Calculated properties

crystal & space group & functional & result \\
\hline
intermetallic Y$_4$Mg$_3$Au & P4/mmm & r2SCAN & net spin moment μ$_S$ from a spin-orbit calculation 0.70 μB per formula unit \\
ZnMnIn2O6 & R3 & HSE06 & magnitude of the largest Mn magnetic moment within atomic spheres 2.69 Bohr magnetons \\
intermetallic ScMgBi$_2$ & R3m & r²SCAN+rVV10 & lightness (L*) 74; CIELAB a* 1; color parameter b* 2; C* 2 \\
Nd2ScSi2 & P4/mbm & r2SCAN & bulk modulus 79 GPa \\